| crystal | theory | valence band step from Cs₂O to CsF [eV] | conduction band step from Cs₂O to CsF [eV] |
|---|---|---|---|
| CsF(100)/Cs₂O(0001) heterojunction | r2SCAN+rVV10 with HSE06 band edges | -5.09 | -0.0163 |